At the r2SCAN+rVV10 level, HfSi3C2Ge2 [P3m1] shows a cell volume of 119.5 Å³ and a number of formula units Z of 1.
At the r2SCAN meta-GGA level, MgTaAu6 [P4/mmm] shows a cell volume (8 atoms) of 140.5 Å³.
According to r2SCAN meta-GGA, FeIn2S4 (iron indium sulfide) [I-4] has a cell volume V of 342.1 Å³ and a number of formula units Z of 2.
At the r2SCAN meta-GGA level, AmCmZr2O7 [Imma] shows a volume of the unit cell (44 atoms) of 607.2 Å³ and a volume per atom of 13.80 Å³.
According to r2SCAN+rVV10, C16H14Cl2N2 [P-1] has a unit cell volume (Z = 2) of 665.7 Å³.
At the r2SCAN+rVV10 level, CeHf3O8 [P-1] shows a unit-cell volume (Z = 2) of 288.0 Å³.
At the SevenNet-0 (machine-learned potential) level, ScNi4Cu [F-43m] shows a unit cell volume of 304.0 Å³ and a number of atoms in the cell of 24.
At the PBE+D3(BJ) level, InBNSb [Cm] shows a volume of the conventional unit cell of 145.3 Å³ and a number of formula units Z of 2.